r2SCAN+rVV10 gives cubic K₃Sb a slope of E_g versus pressure of 270 meV/GPa, a theoretical bandgap volume deformation potential α_V of -4.33 eV, a theoretical direct band gap deformation potential ∂E_g,dir/∂ln V of -4.33 eV and a bulk modulus of 16.0 GPa.

r2SCAN meta-GGA gives clinopyroxene ZnSiO3 (C2/c) a slope of E_g versus pressure of 28.8 meV/GPa, a theoretical bandgap volume deformation potential α_V of -1.95 eV and a bulk modulus of 67.8 GPa. In experiments on ZnSiO3 (C2/c), the bulk modulus is 75 GPa (clinopyroxene HT-C2/c).

r2SCAN meta-GGA gives AsCoS (Pmn2₁) a slope of E_g versus pressure of -0.3 meV/GPa, a theoretical bandgap volume deformation potential α_V of 0.04 eV, a theoretical direct band gap deformation potential ∂E_g,dir/∂ln V of -0.19 eV and a bulk modulus of 141 GPa.

r2SCAN meta-GGA gives Nd₂O₁₁Te₄ (C2/c) (remark: 4f levels left out) a slope of E_g versus pressure of -25.0 meV/GPa, a theoretical bandgap volume deformation potential α_V of 1.23 eV and a bulk modulus of 49.4 GPa.

r2SCAN meta-GGA predicts that FGeSr (R3̄m) has a slope of E_g versus pressure of 69.7 meV/GPa, a theoretical bandgap volume deformation potential α_V of -4.17 eV, a theoretical direct band gap deformation potential ∂E_g,dir/∂ln V of -4.17 eV and a bulk modulus of 59.9 GPa.

r2SCAN meta-GGA gives BaMgO₇Si₂Sr (P2₁) a slope of E_g versus pressure of 57.2 meV/GPa, a theoretical bandgap volume deformation potential α_V of -5.25 eV, a theoretical direct band gap deformation potential ∂E_g,dir/∂ln V of -5.09 eV and a bulk modulus of 91.8 GPa.

r2SCAN+U gives O₂₄VZr₁₁ (Pmm2) a slope of E_g versus pressure of -6.1 meV/GPa, a theoretical bandgap volume deformation potential α_V of 1.13 eV and a bulk modulus of 185 GPa.

r2SCAN+U gives Ce2Ge3O9 (P-1) a slope of E_g versus pressure of -9.3 meV/GPa, a theoretical bandgap volume deformation potential α_V of 1.34 eV, a theoretical direct band gap deformation potential ∂E_g,dir/∂ln V of 1.39 eV, a logarithmic derivative of the magnetic moment with respect to volume of 0.06 and a bulk modulus of 144 GPa.